Calculated properties

r2SCAN+rVV10 run on C5H9NO3S [P-1] finished: average Bader charge of C = 0.50 e, average Bader charge of H = 0.12 e, average Bader charge of O = -1.04 e, average Bader charge of N = -0.62 e, average Bader charge of S = 0.18 e